formula & symmetry & theory & result \\
\hline
KNa$_{2}$Ga$_{3}$Te$_{6}$ & C2/m, No. 12 & WC & unit cell volume 684.1 Å³; number of atoms in the cell 24 \\
HfZrO$_{4}$ & P2/c, No. 13 & PBEsol & unit cell volume (12 atoms) 167.9 Å³ \\
PdIn & P-6m2 & r2SCAN & cell volume V (2 atoms) 36.61 Å³; volume per atom 18.30 Å³ \\
anatase HfO$_{2}$ & - & CHGNet 0.3.0 (machine-learned potential) & unit cell volume (12 atoms) 170.5 Å³; volume per atom 14.21 Å³ \\
Ta$_{2}$O$_{3}$Br$_{3}$ & Pmmm, No. 47 & HSE06 & unit cell volume (32 atoms) 841.3 Å³ \\
ScInN$_{2}$ & P2/m, No. 10 & PBEsol & volume of the unit cell (12 atoms) 142.1 Å³ \\
alpha-CF$_{4}$ & C2/c, No. 15 & CHGNet 0.3.0+D3(BJ) (machine-learned potential) & cell volume V (Z = 4) 261.6 Å³ \\
NiCu & C2, No. 5 & WC & unit-cell volume (Z = 8) 172.8 Å³ \\
Ti$_{2}$ReCo$_{2}$Be & P4/mmm, No. 123 & PBEsol & unit cell volume (6 atoms) 72.84 Å³; volume per atom 12.14 Å³ \\
SnAu2InBi & P3m1 & PET-MAD-S 1.6 (machine-learned potential) & conventional cell volume 278.7 Å³; number of atoms in the cell 10 \\
Ba$_{2}$SbF & P4/mmm, No. 123 & RPBE & volume of the conventional unit cell (Z = 1) 144.8 Å³; volume per atom 36.20 Å³ \\
Cd$_{3}$ZnTe$_{3}$Se & R3m, No. 160 & PET-OMAD-S (machine-learned potential) & volume of the conventional unit cell (hexagonal axes, 24 atoms) 744.8 Å³; volume per atom 31.03 Å³ \\